crystal, space group, functional, result, expt.
Hf2Ni2PbBi, No. 122, DFT-r2SCAN, density ρ 12.53 g/cc; cohesive energy per atom 4.86 eV/atom; total DOS at the Fermi energy 0.39 per eV per atom, -
CeFe8Al4, No. 139, DFT-r2SCAN, density ρ 6.26 g/cc; energy relative to competing phases 51 meV/atom; cohesive energy per atom 4.48 eV/atom; total DOS at the Fermi energy 0.54 per eV per atom, -
Na2CoH5, No. 42, DFT-r2SCAN, density ρ 2.04 g/cc; cohesive energy per atom 2.38 eV/atom, -
ThIr2As2, P4/nmm, DFT-PBE, density ρ 13.59 g/cc; energy relative to competing phases 6 meV/atom; cohesive energy per atom 6.14 eV/atom; total DOS at the Fermi energy 0.45 per eV per atom, -
PbO, No. 194, DFT-r2SCAN, density ρ 10.36 g/cc; energy relative to competing phases 333 meV/atom; total DOS at the Fermi energy 0.02 per eV per atom, PbO (phase not stated): density 9.14 g/cm³ (298 K)
MnPdAc2O6, No. 148, r2SCAN+U, density ρ 9.04 g/cc, -
LaFeO4, Cmc21, DFT-PBE, density ρ 5.93 g/cc; energy relative to competing phases 42 meV/atom; cohesive energy per atom 5.69 eV/atom, -
K2WTcO6, No. 187, DFT-r2SCAN, density ρ 5.56 g/cc; energy relative to competing phases 61 meV/atom; cohesive energy per atom 5.40 eV/atom, -
Ba2CaI3Br3, No. 189, r2SCAN+rVV10, density ρ 5.04 g/cc; energy relative to competing phases 44 meV/atom; cohesive energy per atom 3.95 eV/atom, -
ScO(OH), No. 36, DFT-r2SCAN, density ρ 3.04 g/cc; cohesive energy per atom 5.82 eV/atom, "ScO(OH) (orthorhombic, Cmcm): density 3020 kg/m³"
RaBa, No. 221, DFT-r2SCAN, density ρ 4.40 g/cc; cohesive energy per atom 1.75 eV/atom; total DOS at the Fermi energy 1.10 per eV per atom, -
rhombohedral EuOF, -, DFT-r2SCAN, density ρ 7.37 g/cc; energy relative to competing phases -53 meV/atom; cohesive energy per atom 5.59 eV/atom, EuOF (phase not stated): density 7.37 g/cm³
MoAl4, C2, DFT-r2SCAN, density ρ 4.47 g/cc; energy relative to competing phases 33 meV/atom; cohesive energy per atom 4.27 eV/atom; total DOS at the Fermi energy 0.33 per eV per atom, MoAl4 (Cm): density 4.287 g/cm³ (X-ray)
MnP2O7, No. 4, r2SCAN+rVV10, density ρ 3.25 g/cc; energy relative to competing phases 11 meV/atom; cohesive energy per atom 5.30 eV/atom, -
Cs3Au3Sb2, Cmce, DFT-r2SCAN, density ρ 6.39 g/cc; energy relative to competing phases -44 meV/atom; cohesive energy per atom 2.76 eV/atom, -
CdGaBO4, No. 82, DFT-r2SCAN, density ρ 5.19 g/cc, -
TlAgF6, No. 148, DFT-r2SCAN, density ρ 6.13 g/cc; energy relative to competing phases 45 meV/atom; cohesive energy per atom 2.82 eV/atom, -
FeCl3, No. 8, r2SCAN+rVV10, density ρ 2.86 g/cc; energy relative to competing phases 46 meV/atom; cohesive energy per atom 3.32 eV/atom, "FeCl3 (R-3): density 2.898 g/cm³ (298 K), cohesive energy 277 kcal/mol (298 K)"
Hf7Ti2P, P-6m2, DFT-r2SCAN, density ρ 11.07 g/cc; energy relative to competing phases 165 meV/atom; cohesive energy per atom 5.94 eV/atom; total DOS at the Fermi energy 0.58 per eV per atom, -
NbAl3, No. 139, DFT-r2SCAN, density ρ 4.59 g/cc; energy relative to competing phases 83 meV/atom; cohesive energy per atom 4.70 eV/atom; total DOS at the Fermi energy 0.32 per eV per atom, "NbAl3 (DO22, I4/mmm): density 4.5 g/cm³ (approximate)"
NaLi2Cu3N2, No. 5, DFT-r2SCAN, density ρ 3.85 g/cc; energy relative to competing phases 24 meV/atom; cohesive energy per atom 3.37 eV/atom, -
Na2CoO3, No. 12, r2SCAN+U, density ρ 4.21 g/cc; energy relative to competing phases 43 meV/atom, -
CdBrCl, No. 62, DFT-r2SCAN, density ρ 4.45 g/cc; energy relative to competing phases 23 meV/atom; cohesive energy per atom 2.43 eV/atom, -
KAgF4, No. 140, DFT-PBEsol, density ρ 3.721 g/cc; mean nearest-neighbour (NN) spacing 2.046 Å; unit cell dimension a 5.874 Å; c-axis lattice parameter 11.54 Å; average of the 4 shortest interatomic distances from the Ag site 1.918 Å, "density 3.81 g/cm³ (KBrF4 type, powder, X-ray density), a = 5.9, c = 11.15 Å (KBrF4 type, X-ray powder diffraction)"
wurtzite InP, P63mc, DFT-r2SCAN, density ρ 4.70 g/cc; energy relative to competing phases -279 meV/atom, InP (F-43m): density 4.787 g/cm³ (300 K)
K2OsI6, P21/c, r2SCAN+rVV10, density ρ 5.10 g/cc; energy relative to competing phases 66 meV/atom; cohesive energy per atom 2.83 eV/atom, -
Hg2O, C2221, r2SCAN+rVV10, density ρ 12.09 g/cc; cohesive energy per atom 1.71 eV/atom, -
Ca4SmO(BO3)3, No. 8, DFT-r2SCAN, density ρ 3.69 g/cc; energy relative to competing phases -3 meV/atom, -
ordered In0.5Ga0.5S, No. 2, DFT-r2SCAN, density ρ 4.36 g/cc; energy relative to competing phases 48 meV/atom; cohesive energy per atom 3.48 eV/atom, -
KInS2, R-3m, r2SCAN+rVV10, density ρ 3.83 g/cc; energy relative to competing phases 10 meV/atom; cohesive energy per atom 3.58 eV/atom, -
YSb2O4I, No. 123, r2SCAN+rVV10, density ρ 6.36 g/cc; energy relative to competing phases 19 meV/atom; cohesive energy per atom 4.96 eV/atom, -
KCoO2, R-3m, r2SCAN+rVV10, density ρ 4.97 g/cc; energy relative to competing phases 38 meV/atom; cohesive energy per atom 4.38 eV/atom, "KCoO2 (tetragonal, P4/nmm): density 3.65 g/cm³ (powder, directly measured, not X-ray density)"